Calculated properties

We ran r²SCAN on orthorhombic YCuSn2 in Cmcm, No. 63 and found that its volume of the conventional unit cell is 364.5 Å³ and its number of atoms in the cell is 16.
We ran PET-OMat-S (machine-learned potential) on tetragonal BaCuNiP4 in I-4m2, No. 119 and found that its unit cell volume is 259.0 Å³, its number of formula units Z is 2 and its volume per atom is 18.50 Å³.
We ran r2SCAN+U on orthorhombic LiGdTi2O6 in Pmc2_1, No. 26 and found that its cell volume V (20 atoms) is 219.8 Å³ and its volume per atom is 10.99 Å³.
We ran r2SCAN+rVV10 on triclinic CaBi(AsO4)Cl2 in P-1, No. 2 and found that its unit cell volume is 337.9 Å³ and its number of atoms in the cell is 18.
When orthorhombic Ag2NiSn in Pmm2, No. 25 is calculated with SevenNet-0 (machine-learned potential), the unit cell volume (8 atoms) is 139.3 Å³.
We ran rev-vdW-DF2 on hexagonal silicon dioxide (SiO2) in P6_322, No. 182 and found that its volume of the unit cell (12 atoms) is 184.8 Å³.
We ran GGA-PBE on clinoenstatite-type magnesium metagermanate and found that its unit cell volume is 451.3 Å³, its number of formula units Z is 8 and its volume per atom is 11.28 Å³.
When tetragonal SnHg3Se3Te in P4mm, No. 99 is calculated with rev-vdW-DF2, the unit cell volume is 206.8 Å³ and the number of atoms in the cell is 8.
We ran PET-OMat-S (machine-learned potential) on cubic distrontium germanide (Sr2Ge) in Fm-3m, No. 225 and found that its unit cell volume (Z = 4) is 453.6 Å³.
When Be11Al2Si11P24 in P1 is calculated with LAK, the conventional cell volume is 827.5 Å³ and the number of formula units Z is 1.
We ran GGA-PBEsol on hexagonal yttrium mononitride (YN) in P-6m2, No. 187 and found that its unit-cell volume (2 atoms) is 28.75 Å³.
When δ1-molybdenum mononitride is calculated with r²SCAN, the volume of the conventional unit cell is 20.23 Å³, the number of atoms in the cell is 2 and the volume per atom is 10.11 Å³.